First-principles data

With r²SCAN+rVV10, we obtain for C13H6HgN4OS2 [C2/c] a mean Bader effective charge Q_B of Hg of 0.72 e, a mean Bader effective charge Q_B of C of 0.34 e, a mean Bader effective charge Q_B of O of -1.17 e, a mean Bader effective charge Q_B of N of -1.30 e, a mean Bader effective charge Q_B of H of 0.12 e and a mean Bader effective charge Q_B of S of 0.23 e.
Calculations on RbAg2ZnF5 [Immm, #71] with DFT-HSE06 yield a computed minimum direct band gap of 3.58 eV and a computed SOC-corrected band gap of 3.40 eV.
With DFT-r2SCAN, we obtain for a (101) slab of TiNb4C4 [C2/m, #12] a work function φ of 3.90 eV.
Calculations on V2S3 [P21/m] with DFT-r2SCAN yield an effective mass of electrons of 4.40 mₑ.
With r²SCAN+rVV10, we obtain for C9H10ClNO3S [P-1, #2] a N 2p orbital occupancy per atom of 3.9, an occupied N 2p band center relative to the valence band maximum of -5.58 eV, a S 3p orbital occupancy per atom of 1.5, an occupied S 3p band center relative to the valence band maximum of -7.34 eV, a Cl 3p orbital occupancy per atom of 5.1 and an occupied Cl 3p band center relative to the valence band maximum of -2.57 eV.
With DFT-r2SCAN, we obtain for La6PdZn5 [Cmmm, #65] a CIELAB lightness L* of 82, an a* of -3, a b* of 1 and a C* of 3.
Calculations on free carriers (electrons) in BiCuO2 [C2/m, #12] with r²SCAN with spin–orbit coupling (remark: The undoped crystal's own electrons and holes change the coefficient by 10 μV/K or more up to 10¹⁸ per cm³ at 900 K, and the second set's often at heavier doping and lower temperature too. Those values hang on the gap, and on giving electrons and holes the same relaxation time. r2SCAN usually makes a gap too narrow. HSE06 gives these bands a gap of 1.86 eV) yield a S (600 K, doping 1e+18 cm⁻³) of -474 μV K⁻¹, a S (600 K, doping 1e+19 cm⁻³) of -280 μV K⁻¹ and a S (600 K, doping 1e+20 cm⁻³) of -112 μV K⁻¹.
Calculations on ordered Ba0.5Ca0.5Te [C2/m, #12] with r²SCAN+rVV10 yield a bulk-to-shear modulus ratio of 1.67, a longitudinal speed of sound of 3.65 km s⁻¹, a shear wave velocity of 2.11 km s⁻¹, a mean sound speed of 2.34 km s⁻¹, a θ_Debye of 208 K and a minimum phonon thermal conductivity of 0.39 W m-1 K-1.
Calculations on Ca2Cu7Zn3 [P2/m, #10] with DFT-r2SCAN yield an electronic density of states at the Fermi level N(E_F) of 0.44 per eV per atom.
Calculations on Pd2ZrTe4 [Cmcm] with DFT-r2SCAN yield a mean Pd Bader volume of 18.9 Å^3, a mean Zr Bader volume of 15.8 Å^3 and a mean Te Bader volume of 29.9 Å^3.
Calculations on Gd4Zr3O12 [P1] (at 300 K) with DFT-r2SCAN yield a lattice thermal conductivity (k_L) of 2.4 W m-1 K-1, a lattice thermal conductivity κ_pure of isotopically pure material of 2.4 W m-1 K-1, a lattice thermal conductivity including grain-boundary scattering (100 nm grains) of 1.8 W m-1 K-1, a lattice thermal diffusivity of 0.98 mm²/s, a C_V/V of 2.46 MJ/(m³ K) and an anharmonic phonon linewidth as a percentage of phonon frequency (weighted by heat capacity) of 3.6.
With DFT-r2SCAN, we obtain for CaCdZrTiO6 [P4_2, #77] a ρ of 5.38 g/cm³ and a cohesion energy of 6.12 eV/atom.